Calculated properties

According to rVV10, H2InI3Br2 [P1] has a unit cell volume (Z = 1) of 260.2 Å³ and a volume per atom of 32.53 Å³.
At the r2SCAN+rVV10 level, Zn₂SnC₂ [No. 44] shows a unit cell volume of 308.1 Å³ and a number of atoms in the cell of 20.
At the HSEsol level, chalcopyrite CuGaTe₂ shows a unit-cell volume (16 atoms) of 426.4 Å³.
At the PET-OMat (a learned potential that was trained on PBE), at its own relaxed structure and not DFT's level, rocksalt KH shows a unit cell volume of 185.4 Å³ and a number of atoms in the cell of 8.
According to rigid-ion Morse (force field), cubic spinel Zn₂GeO₄ has a cell volume V of 562.4 Å³ and a number of formula units Z of 8.
At the DFT-HSE06 level, InBPSb [No. 25] shows a volume of the conventional unit cell of 170.2 Å³ and a number of atoms in the cell of 8.
According to DFT-PBEsol, BaPbS₂ [No. 6] has a unit-cell volume (4 atoms) of 117.3 Å³.
At the DFT-r2SCAN level, SnGeSi₂ [No. 11] shows a unit cell volume of 1588 Å³ and a number of formula units Z of 16.